First-principles data

compound & symmetry & functional & result \\
\hline
tetragonal HgBeS$_2$ & I$\bar{4}$2d & hybrid DFT (HSE06) & total spin moment per formula unit 0.00 μB \\
rhombohedral CaHf$_2$N$_2$ & R$\bar{3}$m & DFT (r2SCAN) & total magnetic moment 0.00 μB per formula unit \\